First-principles data

tetragonal Tl<sub>2</sub>MgSnTe<sub>4</sub> (I-42m, #121) was studied in HSE, where its volume of the unit cell (Z = 2) equals 538.4 Å³. Within MACE-MPA-0 (machine-learned potential), monoclinic CrBiMoSb<sub>3</sub> (Pm, #6) is found to have a volume of the unit cell (6 atoms) of 144.9 Å³. monoclinic NbTe<sub>3</sub>Se<sub>8</sub> (C2/m, #12) was studied in HSE06+D3(BJ), where its volume of the unit cell equals 592.4 Å³ and its number of formula units Z equals 2. cubic ScAgPb (F-43m, #216) was studied in TM, where its volume of the unit cell equals 281.0 Å³, its number of formula units Z equals 4 and its volume per atom equals 23.42 Å³. tetragonal TaNbS (P4/nmm, #129) was studied in r²SCAN, where its volume of the unit cell (Z = 2) equals 103.8 Å³ and its volume per atom equals 17.30 Å³. Within HSE12s, triclinic ordered Nb<sub>4</sub>Mo<sub>0.5</sub>W<sub>0.5</sub> (P-1, #2) is found to have a volume of the unit cell (10 atoms) of 173.2 Å³ and a volume per atom of 17.32 Å³. Within HSE, CaHg2B6O12 (C2) is found to have a volume of the unit cell of 521.6 Å³ and a number of formula units Z of 2. Within LDA, δ′-niobium(III) nitride is found to have a volume of the unit cell of 41.08 Å³ and a number of atoms in the cell of 4. Within r2SCAN+D3(BJ), rhombohedral Ti<sub>3</sub>PtS<sub>8</sub> (R-3m, #166) is found to have a volume of the unit cell (hexagonal axes, 36 atoms) of 702.9 Å³. Sn6GeSi3 (Cm) was studied in GFN1-xTB (tight binding), where its volume of the unit cell (20 atoms) equals 569.7 Å³. Within GGA-PBEsol, Pt3Pd3Sb2 (I-4m2) is found to have a volume of the unit cell (16 atoms) of 258.4 Å³. Within PET-OMat-S (machine-learned potential), NaCl-type terbium(III) nitride is found to have a volume of the unit cell of 120.8 Å³ and a number of atoms in the cell of 8. Within r2SCAN+rVV10, orthorhombic BiInSn<sub>2</sub>S<sub>5</sub> (Cmc2<sub>1</sub>, #36) is found to have a volume of the unit cell (36 atoms) of 896.8 Å³. Within GGA-PBE, delta2-molybdenum mononitride is found to have a volume of the unit cell of 40.59 Å³, a number of atoms in the cell of 4 and a volume per atom of 10.15 Å³. Within r²SCAN, hexagonal Ba<sub>3</sub>H<sub>4</sub> (P6<sub>3</sub>/mcm, #193) is found to have a volume of the unit cell (Z = 2) of 326.2 Å³. Nb5Ge3 (I4/mcm) was studied in r²SCAN, where its volume of the unit cell (Z = 4) equals 537.9 Å³ and its volume per atom equals 16.81 Å³. Nb3Ge (Pm-3m) was studied in GGA-PBEsol, where its volume of the unit cell equals 66.50 Å³ and its number of atoms in the cell equals 4. Within HSEsol, orthorhombic CsAlTeS (Ima2, #46) is found to have a volume of the unit cell of 514.4 Å³ and a number of atoms in the cell of 16. Within r2SCAN+rVV10, tetragonal CuGa<sub>2</sub>AsSe<sub>2</sub> (I-4m2, #119) is found to have a volume of the unit cell (Z = 2) of 262.7 Å³. cubic cadmium(II) selenide (F-43m, #216) was studied in GGA-PBEsol, where its volume of the unit cell (Z = 4) equals 226.4 Å³. Within r²SCAN, monoclinic K<sub>2</sub>LuGaO<sub>4</sub> (P2/m, #10) is found to have a volume of the unit cell of 109.6 Å³, a number of formula units Z of 1 and a volume per atom of 13.70 Å³. Within MS0, triclinic LaYO<sub>4</sub> (P1, #1) is found to have a volume of the unit cell (Z = 2) of 170.6 Å³ and a volume per atom of 14.22 Å³. Within LDA, orthorhombic WRuIrCo (Pmmm, #47) is found to have a volume of the unit cell (4 atoms) of 51.68 Å³. Ni2GeSi (P4/nmm) was studied in r²SCAN, where its volume of the unit cell equals 97.22 Å³ and its number of formula units Z equals 2. tetragonal MnFe<sub>3</sub>CoNi (P4mm, #99) was studied in GGA-PBEsol (remark: doubtful), where its volume of the unit cell equals 63.00 Å³ and its number of formula units Z equals 1. trigonal Sn<sub>5</sub>C<sub>7</sub>Si<sub>4</sub> (P3m1, #156) was studied in rSCAN, where its volume of the unit cell (16 atoms) equals 244.2 Å³. tetragonal Hf<sub>5</sub>BN<sub>4</sub> (I4/m, #87) was studied in PET-OMAD-S (machine-learned potential), where its volume of the unit cell (Z = 2) equals 236.4 Å³. Within r²SCAN, Cd3SnS3Te (Amm2) is found to have a volume of the unit cell (16 atoms) of 379.9 Å³. monoclinic MoGeSi (C2/m, #12) was studied in r²SCAN, where its volume of the unit cell equals 170.2 Å³ and its number of atoms in the cell equals 12. Within r²SCAN, La2LuSn2 (Immm) is found to have a volume of the unit cell of 317.6 Å³ and a number of formula units Z of 2. Within r²SCAN, hexagonal Tm<sub>3</sub>Cu<sub>3</sub>In<sub>3</sub>N (P-6, #174) is found to have a volume of the unit cell of 188.3 Å³ and a number of atoms in the cell of 10. monoclinic Ca<sub>4</sub>SnGeTe<sub>6</sub> (C2/m, #12) was studied in PBE0, where its volume of the unit cell equals 759.5 Å³ and its number of formula units Z equals 2.